DFT results

We ran r2SCAN with hybrid band edges on the amorphous Sc0.9Si0.1O1.55–4H-SiC interface (remark: a learned potential made the glass) and found that its hole barrier is 2.059 eV.

We ran r2SCAN with HSE06 band edges on the interface between largely disordered Ru3Ca and amorphous ZrO2, interfacial oxygen 2 nm⁻² (remark: a learned potential made the glass; doubtful) and found that its hole barrier is 3.877 eV.

When the interface between V3Ni and amorphous SiO2 is calculated with r2SCAN with HSE06 band edges (remark: a learned potential made the glass; doubtful), the hole barrier is 5.118 eV.

When the interface between crystalline HfTiN2 and amorphous Al2O3, interfacial oxygen 2 nm⁻² is calculated with r2SCAN with HSE06 band edges (remark: a learned potential made the glass; doubtful), the hole barrier is 4.009 eV.

We ran r2SCAN with HSE06 band edges on crystalline HfZrC2 on amorphous HfO2 with 7 O/nm² between them (remark: a learned potential made the glass; doubtful) and found that its hole barrier is 4.336 eV.

We ran r2SCAN with HSE06 band edges on crystalline TaWN2 on amorphous ZrO2 with 4.5 O/nm² between them (remark: a learned potential made the glass; doubtful) and found that its hole barrier is 3.63 eV.

We ran r2SCAN with hybrid band edges on the amorphous Nb0.7Ti0.3O2.35–4H-SiC interface (remark: a learned potential made the glass) and found that its hole barrier is 2.382 eV.

When the amorphous Hf0.9Al0.1O1.95–4H-SiC interface is calculated with r2SCAN with hybrid band edges (remark: a learned potential made the glass), the hole barrier is 2.279 eV.

We ran r2SCAN with hybrid band edges on amorphous In0.6Ga0.4O1.5 on GaN (remark: a learned potential made the glass) and found that its hole barrier is 1.158 eV.

We ran r2SCAN with HSE06 band edges on the interface between Be3Sb and amorphous Al2O3 (remark: a learned potential made the glass; doubtful) and found that its hole barrier is 4.759 eV.

When the amorphous BeGeO3–GaN interface is calculated with r2SCAN with hybrid band edges (remark: a learned potential made the glass), the hole barrier is 1.837 eV.

We ran r2SCAN with hybrid band edges on the amorphous AlInO3–GaN interface (remark: a learned potential made the glass) and found that its hole barrier is 1.511 eV.

We ran r2SCAN with HSE06 band edges on crystalline HfWC2 on amorphous HfO2 with 4.5 O/nm² between them (remark: a learned potential made the glass; doubtful) and found that its hole barrier is 3.972 eV.

When the amorphous LaPO4–4H-SiC interface is calculated with r2SCAN with hybrid band edges (remark: a learned potential made the glass), the hole barrier is 1.899 eV.

We ran r2SCAN+rVV10 with HSE06 band edges on HfN(100)/1L-BiOI (remark: this method failed a lab check: a barrier's change between two contacts, against spectra) and found that its hole barrier is 2.89 eV.

When the interface between Ir3Y and amorphous ZrO2 is calculated with r2SCAN with HSE06 band edges (remark: a learned potential made the glass; doubtful), the hole barrier is 3.816 eV.